{"formula": "B2NP", "sg": "P3m1", "case": "pressurized to 3 GPa", "xc": "HSE06 hybrid DFT", "calculated Eg [eV]": 1.19}
{"formula": "Pt3Ga", "sg": "P63/mmc", "xc": "r2SCAN meta-GGA", "net magnetic moment μ [μB per atom]": 0.00}
{"formula": "Ta6Sn2B", "sg": "P-62m", "case": "element: Sn", "xc": "a learned potential, harmonic, on a structure that the potential relaxed and DFT didn't", "MLIP-predicted lowest ω_opt(Γ) (< 0 if imaginary) [cm^-1]": 75, "highest Γ-point phonon frequency without LO-TO splitting (machine-learning potential) [cm^-1]": 594, "lowest cell-doubling zone-boundary phonon frequency (MLIP, imaginary modes shown as negative) [cm^-1]": 43, "MLIP minimum phonon frequency ω_min (negative if imaginary, otherwise 0) [cm^-1]": 0, "maximum phonon frequency (machine-learning potential) [cm^-1]": 622, "average phonon frequency from a machine-learning interatomic potential [cm^-1]": 182}
{"formula": "BaCdSi", "sg": "P-6m2", "xc": "r2SCAN meta-GGA", "calculated Eg [eV]": 0.00}
{"formula": "Li3Ga2", "sg": "R-3m", "xc": "DFT (PBEsol)", "c-axis resistivity–mean free path product [10⁻¹⁶ Ω m²]": 18.12}
{"formula": "CoVCl6", "sg": "C2", "xc": "r2SCAN+U", "maximum local moment m_max [μ_B]": 2.65, "saturation magnetization [T]": 0.00, "energy of the lowest non-ferromagnetic order relative to the ferromagnetic state [meV per magnetic atom]": -2}
{"formula": "MgMn4Al8", "sg": "I4/mmm", "xc": "r2SCAN meta-GGA", "crystal density [g/cm3]": 3.88, "E_coh per atom [eV/atom]": 3.54, "DOS(EF) [per eV per atom]": 0.37}
{"formula": "NdNiGa", "sg": "P-62m", "xc": "DFT (PBE)", "E_form [eV/atom]": -0.54}
{"formula": "zinc blende Si0.5Ge0.5", "sg": "F-43m", "xc": "DFT-LDA", "electron band mass [m₀]": 0.26}
{"formula": "KRhO2", "sg": "P63/mmc", "xc": "HSE06 hybrid DFT", "calculated Eg [eV]": 3.23}
{"formula": "hexagonal HoGaO3", "sg": "P63cm", "xc": "r2SCAN meta-GGA", "hydrostatic piezoelectric coefficient dh [pC/N]": 0.0, "lowest principal piezoelectric d coefficient (E ∥ polar axis) [pC/N]": -0.2, "maximum shear piezoelectric coefficient [pC/N]": 0.7, "largest squared coupling factor of the thickness-shear mode [%]": 0.1}
{"formula": "body-centered tetragonal indium metal", "case": "under uniaxial strain of +1% in the [100] direction", "expt.": "unstrained In (I4/mmm): band gap 0 eV (a metal, no gap)", "xc": "DFT (PBEsol)", "calculated Eg [eV]": 0.00}
{"formula": "ThCo3Ni2", "sg": "P6/mmm", "case": "double counting: fixed, kelvin: 600", "xc": "PBEsol+DMFT at 600 K with a fixed double counting, paramagnetic", "DMFT bandgap Eg in the PM phase [eV]": 0.0, "DMFT mass enhancement": 1.9, "Sommerfeld parameter γ per f.u. in dynamical mean-field theory (DMFT) [mJ/(mol K²)]": 56.4, "largest long-lived local moment of the paramagnet along a single axis from dynamical mean-field theory [μ_B]": 0.6, "largest DMFT instantaneous local moment m_inst along the spin quantisation axis [μ_B]": 1.56}
{"formula": "Pd2S3Cl", "sg": "C2/m", "xc": "r2SCAN+rVV10", "calculated Eg (direct) [eV]": 0.68}
{"formula": "ZrPtGe", "sg": "F-43m", "xc": "DFT (PBEsol)", "C44 [GPa]": 78.70, "Poisson's ratio from the Hill-averaged bulk and shear moduli": 0.321, "polycrystalline P-wave velocity [km s⁻¹]": 4.877, "S-wave velocity of the polycrystalline material [km s⁻¹]": 2.504, "Debye temperature derived from elastic moduli [K]": 311.7}
{"formula": "D022 titanium trialuminide", "sg": "I4/mmm", "expt.": "TiAl3 (I4/mmm): resistivity 20 μΩ cm (film, approximate value)", "xc": "DFT (PBEsol)", "lowest zone-centre optic mode frequency (negative when imaginary) [cm^-1]": 202.9, "phonon-limited in-plane resistivity ρab at 300 K [μΩ-cm]": 9.733, "phonon-limited resistivity along the c axis at 300 K [μΩ-cm]": 10.49, "total EPC strength λ": 0.161, "electronic mean free path ℓ at 300 K [nm]": 15.32}